DFT results

Crystal, Symmetry, System, Method, Energy relative to the unstrained cell [meV/atom], "Mean in-plane stress, positive in tension [GPa]"
monoclinic Li6YLuAs4, C2/m, ε_biax = +1% in the (100) plane, r2SCAN, 1.612, 1.483